| Crystal | Space group | Theory | Color coordinate L* | CIELAB red-green coordinate a* | b* value | Chroma C* |
|---|---|---|---|---|---|---|
| AgZn8Ga2 intermetallic | C2/m | r²SCAN | 92 | 0.00 | 2 | 2 |